Compound; Space group; Theory; Result
BaAg2S2; I4_1/amd; vdW-DF; unit cell volume (20 atoms) 570.7 Å³
TiAu5; P-62m; HISS; "cell volume V 102.1 Å³; number of formula units Z 1"
CdInSbTe; R3m; r2SCAN+rVV10; cell volume (hexagonal axes, Z = 6) 832.6 Å³
WMo4Cr; P4/mmm; r²SCAN; "cell volume V 90.48 Å³; number of formula units Z 1"
In8Ga6O21; P6_3/m; r²SCAN; "conventional cell volume 823.2 Å³; number of formula units Z 2"
Cd4Hg2S3Se3; P3m1; Stillinger-Weber (force field); "unit cell volume 316.1 Å³; number of formula units Z 1; volume per atom 26.34 Å³"
ScAl3; I4/mmm; r²SCAN; cell volume (16 atoms) 277.3 Å³
CuSe; P-3m1; r²SCAN; "conventional cell volume 157.2 Å³; number of atoms in the cell 8; volume per atom 19.65 Å³"